FePd7 intermetallic (No. 139); r2SCAN; bulk modulus 185 GPa
K5AlO4 (Pca21); r2SCAN; volume 18.3 Å³ per atom
NiO6Si2Zn (No. 15); r2SCAN+U; elastic constant (C44) 79.1 GPa; elastic constant (C55) 49.2 GPa; elastic constant (C66) 62.9 GPa; elastic constant (C15) 25.5 GPa; elastic constant (C25) 26.0 GPa; elastic constant (C35) 31.1 GPa
AgZn2Ga8 intermetallic (No. 12); r2SCAN; states at the Fermi level per eV per atom of its element (Ag 4d) 0.054; states at the Fermi level per eV per atom of its element (Zn 3d) 0.008; states at the Fermi level per eV per atom of its element (Ga 4s) 0.072; states at the Fermi level per eV per atom of its element (Ga 4p) 0.26
Br4O3Rb10 (No. 139); r2SCAN + SOC; valence spin splitting 0.00 meV; valence spin splitting coefficient α 0.00 eV Å; conduction spin splitting 0.00 meV; conduction spin splitting coefficient α 0.00 eV Å
InCrCl4 (C2/c); r2SCAN+U+rVV10; energy above hull 61 meV/atom; density 3.27 g/cm³
Li6Ir2Zn (R-3m); r2SCAN; density 6.80 g/cm³; energy above competing phases 52 meV/atom; cohesive energy 2.97 eV/atom; states at Fermi level 0.29 per eV per atom
C12H28Cs2MgN12O22 (No. 2); r2SCAN+rVV10; electrons per atom (filled shells, Cs 5p) 6.0; band centre from the valence band top (filled shells, Cs 5p) -5.21 eV; electrons per atom (filled shells, C 2p) 1.8; band centre from the valence band top (filled shells, C 2p) -6.30 eV; electrons per atom (filled shells, O 2p) 4.9; band centre from the valence band top (filled shells, O 2p) -2.86 eV
strontium nickel tin antimonide SrNi2SnSb (No. 129); r2SCAN; field gradient Vzz (Sb) 3.01 ×10²¹ V/m²; field gradient's asymmetry (Sb) 0.00; quadrupole coupling size (Sb) 39.5 MHz; highest NQR line (Sb) 11.8 MHz
wurtzite-derived Mg2N3Sb, for T = 300 K; r2SCAN; lattice thermal conductivity (a) 38 W/(m K); lattice thermal conductivity (b) 39 W/(m K); lattice thermal conductivity (c) 48 W/(m K)
Cl2F2Rb2Sn (No. 139); r2SCAN+rVV10; volume 25.9 Å³ per atom
RhBr3 (C2/m); r2SCAN + SOC (remark: The undoped crystal's own electrons and holes change the coefficient by 10 μV/K or more up to 10¹⁸ per cm³ at 900 K, and the second set's often at heavier doping and lower temperature too. Those values hang on the gap, and on giving electrons and holes the same relaxation time. r2SCAN usually makes a gap too narrow. HSE06 gives these bands a gap of 2.49 eV); undoped Seebeck coefficient (900 K) -208 μV/K
SrAgAl2 intermetallic (No. 160); r2SCAN; plasma frequency 4.73 eV; rms Fermi velocity 7.42 ×10⁵ m/s; resistivity times mean free path 17.6 ×10⁻¹⁶ Ω m²; lowest plasma frequency 3.97 eV; highest plasma frequency 5.06 eV; resistivity times mean free path along best axis 16.6 ×10⁻¹⁶ Ω m²
Zr2Sn intermetallic (No. 194); r2SCAN; states at Fermi level with spin-orbit coupling 0.24 per eV per atom
YIr/AlN(10-10) stack; r2SCAN; interface energy 1.49 J/m²
Ni2SnSb (P-6m2), neutral Sn vacancy, 32-atom cell, from the pure elements; PET-OMat-S (machine-learned potential); defect formation energy 2.33 eV
Pb4Sn3S5Se2 (Cm), neutral Pb-on-Sn antisite (site 3 of 3), 42-atom cell, from the pure elements; rev-vdW-DF2 (remark: doubtful: it includes the strain energy of another functional's geometry); defect formation energy -0.22 eV
ordered Ba0.5Sr0.5Zn (No. 26); r2SCAN; cohesive energy 1.87 eV/atom; density 4.42 g/cm³
strontium manganese hafnium oxide Sr2MnHfO6 (No. 87), for T = 300 K; r2SCAN+U; lattice thermal conductivity (a) 4.1 W/(m K); lattice thermal conductivity (b) 4.1 W/(m K); lattice thermal conductivity (c) 4.4 W/(m K)
CaYIr2Ga intermetallic (No. 44); HSE06; bulk modulus 116 GPa
TaV5Mo6 intermetallic (No. 71); r2SCAN; width of hyperbolic range 0.00 eV; mean interband ε2 from 800 to 2500 nm 34
ordered Ba0.5Sr0.5CO3 (No. 15); r2SCAN; quadrupole coupling size (Sr) 15.4 MHz; highest NQR line (Sr) 2.55 MHz; field gradient Vzz (C) 3.04 ×10²¹ V/m²; field gradient's asymmetry (C) 0.04
Cl4FLi5 (No. 166); PBEsol (remark: without LO-TO splitting); top optical phonon 446 cm⁻¹
magnesium hafnium oxide Mg2HfO4 (No. 227); r2SCAN; electron density of states mass 0.40 m_e; effective density of conduction states at 300 K 6.4e+18 per cm³; distance to the next conduction band 1.36 eV; hole mass 2.2 m_e; hole density of states mass 8.4 m_e; effective density of valence states at 300 K 6.1e+20 per cm³